Calculated properties

* rhombohedral tin hafnium oxide (SnHfO₃) in R3m, #160: r2SCAN unit-cell volume (hexagonal axes, 15 atoms) 213.3 Å³, volume per atom 14.22 Å³